When Al$_2$O$_3$–Li$_2$O–SiO$_2$ glass (55.1 mol% Al$_2$O$_3$, 31.8 mol% Li$_2$O, 13.1 mol% SiO$_2$) is calculated with r2SCAN+rVV10 (remark: a learned potential made the glass), the vibrational entropy at 300 K is 1.72 k_B per atom and the zero-point energy is 88.3 meV/atom.
When Bi2Pd3RhO8 (P-1) is calculated with r2SCAN meta-GGA, the energy above hull is 0.0 meV/atom, the cohesive energy is 4.17 eV/atom, the states at Fermi level is 0.26 per eV per atom, the unenhanced Sommerfeld coefficient is 8.7 mJ/(mol K²), the density is 9.06 g/cm³ and the formation energy with spin-orbit coupling is -0.893 eV/atom.
We ran r2SCAN meta-GGA on Fe$_5$RhPt$_4$ (Pmmm, orthorhombic) and found that its energy above hull is 24 meV/atom, its cohesive energy is 5.45 eV/atom, its states at Fermi level is 0.43 per eV per atom, its unenhanced Sommerfeld coefficient is 10.0 mJ/(mol K²), its density is 14.02 g/cm³ and its formation energy with spin-orbit coupling is -0.286 eV/atom.
When SrTiSb (I4/mmm, tetragonal) (+0.5% biaxial strain in the (110) plane) is calculated with PBEsol+DMFT, the electronic heat capacity coefficient γ is 13.773 mJ/(mol K²).
We ran r2SCAN meta-GGA on rock-salt lanthanum monoselenide (Fm-3m, cubic) and found that its superconducting gap is 0.080 meV, its London penetration depth is 44 nm, its coherence length is 1200 nm, its Sommerfeld coefficient with phonon enhancement is 4.7 mJ/(K² mol of formula units), its states of both spins at Fermi level is 0.69 per eV per atom and its plasma energy is 5.5 eV. Measurements on it find a Sommerfeld coefficient of 4.4 mJ/(mol K²) (NaCl type, separated from specific heat at medium temperatures).
We ran r2SCAN meta-GGA on Ti$_5$VCo$_6$ (Immm, orthorhombic) and found that its energy above hull is 0.0 meV/atom, its cohesive energy is 5.07 eV/atom, its states at Fermi level is 0.50 per eV per atom, its unenhanced Sommerfeld coefficient is 14.3 mJ/(mol K²) and its density is 6.79 g/cm³.
We ran r2SCAN meta-GGA on Sc2Cu2Si3 (Cmcm) and found that its energy above hull is 2 meV/atom, its cohesive energy is 4.90 eV/atom, its states at Fermi level is 0.26 per eV per atom, its unenhanced Sommerfeld coefficient is 4.27 mJ/(mol K²) and its density is 4.66 g/cm³.
We ran r2SCAN meta-GGA on Ca2NiCu3Ga4 (P-4m2) and found that its energy above hull is 36 meV/atom, its cohesive energy is 3.55 eV/atom, its states at Fermi level is 0.45 per eV per atom, its unenhanced Sommerfeld coefficient is 10.7 mJ/(mol K²) and its density is 5.89 g/cm³.
When HfTiMoCo (P4mm, tetragonal) is calculated with r2SCAN meta-GGA, the energy above hull is 88 meV/atom, the cohesive energy is 5.53 eV/atom, the states at Fermi level is 0.80 per eV per atom, the unenhanced Sommerfeld coefficient is 7.56 mJ/(mol K²), the density is 10.01 g/cm³ and the formation energy with spin-orbit coupling is -0.187 eV/atom.
When LaAg$_5$ (P6/mmm, hexagonal) is calculated with r2SCAN meta-GGA, the energy above hull is 83 meV/atom, the cohesive energy is 3.16 eV/atom, the states at Fermi level is 0.45 per eV per atom, the unenhanced Sommerfeld coefficient is 6.30 mJ/(mol K²) and the density is 8.70 g/cm³.
We ran r2SCAN meta-GGA on Ba$_2$GaAl$_2$ (C2/m, monoclinic) and found that its energy above hull is 80 meV/atom, its cohesive energy is 3.14 eV/atom, its states at Fermi level is 0.60 per eV per atom, its unenhanced Sommerfeld coefficient is 7.05 mJ/(mol K²) and its density is 4.05 g/cm³.
We ran r2SCAN+rVV10 on La$_6$PtTe$_5$ (C2/m, monoclinic) and found that its energy above hull is 0.0 meV/atom, its cohesive energy is 5.41 eV/atom, its states at Fermi level is 0.47 per eV per atom, its unenhanced Sommerfeld coefficient is 13.3 mJ/(mol K²), its density is 6.98 g/cm³ and its formation energy with spin-orbit coupling is -1.738 eV/atom.
When ScMnRh$_2$ (Fm-3m, cubic) is calculated with r2SCAN meta-GGA, the energy above hull is 14 meV/atom, the cohesive energy is 5.32 eV/atom, the states at Fermi level is 0.56 per eV per atom, the unenhanced Sommerfeld coefficient is 5.28 mJ/(mol K²) and the density is 8.34 g/cm³.
We ran PBEsol+DMFT on the (100) surface of SrCoSi (P4/nmm) (5.8 Å film) and found that its electronic heat capacity coefficient γ is 6.705 mJ/(mol K²).
When Ti$_4$MnAg$_3$ (P4/mmm, tetragonal) is calculated with PBEsol+DMFT, the electronic heat capacity coefficient γ is 29.816 mJ/(mol K²).
We ran PBEsol+DMFT on CoCuAl$_2$ (P4/mmm, tetragonal) (on the lattice of TiCuAl2) and found that its electronic heat capacity coefficient γ is 12.292 mJ/(mol K²).